SeO2 (space group P42/mbc), (201) surface, outermost layer O, subsurface Se / r2SCAN+rVV10 / energy of the lowest unoccupied surface state below the CBM 0.20 eV / mean tensile surface stress (τ11 + τ22)/2 0.5 N/m
gallium aluminum oxide Ga7AlO12 (space group P-1), (110) surface, outermost layer Ga3AlO8, subsurface 4 Ga / r2SCAN / energy of the lowest unoccupied surface state below the CBM 0.11 eV / mean tensile surface stress (τ11 + τ22)/2 2.8 N/m
ilmenite-type MgGeO3 (space group R-3), (0001) surface, ending in Mg over 3 O / r2SCAN / energy of the lowest unoccupied surface state below the CBM 0.12 eV / mean tensile surface stress (τ11 + τ22)/2 -2.0 N/m
CuZn(OH)3Cl (space group P21/m), (010) surface, outermost layer half a plane of H, subsurface half a plane of O, half a plane of Cu, half a plane of O, half a plane of H and ZnOHCl / r2SCAN+rVV10 / energy of the lowest unoccupied surface state below the CBM 0.43 eV / mean tensile surface stress (τ11 + τ22)/2 0.2 N/m
Ba2H3Br (space group P-3m1), (10-10) surface, ending in half a plane of HBr over BaH / r2SCAN / energy of the lowest unoccupied surface state below the CBM 0.24 eV / mean tensile surface stress (τ11 + τ22)/2 -0.2 N/m
K2Mn(SO4)2·2H2O (space group P-1), (100) surface, outermost layer O, subsurface O, O and H / r2SCAN+U / energy of the lowest unoccupied surface state below the CBM 0.30 eV / mean tensile surface stress (τ11 + τ22)/2 0.3 N/m
BaZrV2O8 (space group P-3m1), (0001) surface, ending in half a plane of Ba over O / r2SCAN / energy of the lowest unoccupied surface state below the CBM 0.13 eV / mean tensile surface stress (τ11 + τ22)/2 0.0 N/m
Na2O2·8H2O (space group C2/c), (10-1) surface, outermost layer 2 H, subsurface H / r2SCAN+rVV10 / energy of the lowest unoccupied surface state below the CBM 0.28 eV / mean tensile surface stress (τ11 + τ22)/2 0.2 N/m